First-principles data

Cu2Si (space group Fm-3m); HISS; volume of the unit cell 168.1 Å³; number of atoms in the cell 12; volume per atom 14.01 Å³